Simulation summary

Q: What does DFT-r2SCAN give for Sr3Tl5 in Cmcm?
A: The unit cell volume is 1035 Å³ and the number of atoms in the cell is 32.

Task: estimate the PET-OMat-S+D3(BJ) (machine-learned potential) result for Te in C2.
Answer: unit cell volume 196.4 Å³, number of atoms in the cell 6 and volume per atom 32.73 Å³

Task: estimate the r²SCAN+U result for FeNiAgF6 in P42/mmc.
Answer: unit cell volume 239.9 Å³ and number of formula units Z 2

Q: What does DFT-PBEsol give for Ni3Sb4 in C2/m?
A: The unit cell volume (14 atoms) is 255.1 Å³ and the volume per atom is 18.22 Å³.

Q: What does DFT-r2SCAN give for AgPd5As in P4/mmm?
A: The unit cell volume (Z = 1) is 111.9 Å³ and the volume per atom is 15.99 Å³.

Task: estimate the DFT-PBEsol result for AlB2-type TaB2.
Answer: unit cell volume 27.09 Å³, number of formula units Z 1 and volume per atom 9.029 Å³

Q: What does PET-OMat-S (machine-learned potential) give for HfTaV in P3m1?
A: The unit cell volume (Z = 1) is 54.17 Å³ and the volume per atom is 18.06 Å³.

Q: What does PET-MAD-S 1.6 (machine-learned potential) give for InAgTeS in I212121?
A: The unit cell volume (16 atoms) is 461.0 Å³ and the volume per atom is 28.81 Å³.

Task: estimate the DFT-r2SCAN result for PdH in P63mc.
Answer: unit cell volume 37.32 Å³, number of atoms in the cell 4 and volume per atom 9.330 Å³

Q: What does DFT-PBEsol give for V5Ge3 in I4/mcm?
A: The unit cell volume is 428.2 Å³, the number of atoms in the cell is 32 and the volume per atom is 13.38 Å³.

Task: estimate the rev-vdW-DF2 result for 1T'-TaTe2 in C2/m.
Answer: unit cell volume (18 atoms) 474.7 Å³

Q: What does PBE+D3(BJ) give for SnPtTe4 in P3m1?
A: The unit cell volume (Z = 1) is 165.9 Å³.

Q: What does r²SCAN+rVV10 give for PtSe2 in P63/mmc?
A: The unit cell volume is 126.1 Å³ and the number of atoms in the cell is 6.

Task: estimate the MACE-MPA-0+D3(BJ) (machine-learned potential) result for Hg6Cd2SSeTe6 in Pm.
Answer: unit cell volume 530.7 Å³ and number of formula units Z 1

Task: estimate the rVV10 result for CrSi2 in P4/mmm (remark: not the ground state).
Answer: unit cell volume (3 atoms) 41.62 Å³

Task: estimate the DFT-PBEsol result for In3Al3P2Sb4 in P3m1.
Answer: unit cell volume (12 atoms) 344.9 Å³ and volume per atom 28.74 Å³

Q: What does DFT-PBE give for LuAuGe in P63mc?
A: The unit cell volume (Z = 2) is 122.6 Å³ and the volume per atom is 20.44 Å³.

Q: What does r²SCAN+U give for FeCdNa2Cl6 in P1?
A: The unit cell volume is 232.7 Å³ and the number of formula units Z is 1.

Task: estimate the MACE-MPA-0+D3(BJ) (machine-learned potential) result for Ga2MgO4 in Cmcm.
Answer: unit cell volume (28 atoms) 265.8 Å³

Q: What does DFT-r2SCAN give for Mg6PtSn2 in Immm?
A: The unit cell volume (Z = 2) is 432.0 Å³.

Task: estimate the DFT (LDA) result for L12 Al3Sc.
Answer: unit cell volume 65.56 Å³ and number of formula units Z 1

Task: estimate the AM05 result for AgI3 in R-3m.
Answer: unit cell volume (hexagonal axes) 469.4 Å³, number of formula units Z 3 and volume per atom 39.12 Å³

Q: What does optB88-vdW give for NbLaBa2O6 in R-3?
A: The unit cell volume (hexagonal axes, 30 atoms) is 493.8 Å³ and the volume per atom is 16.46 Å³.

Q: What does DFT-r2SCAN give for TiNbSi in P4/nmm?
A: The unit cell volume (Z = 2) is 98.93 Å³ and the volume per atom is 16.49 Å³.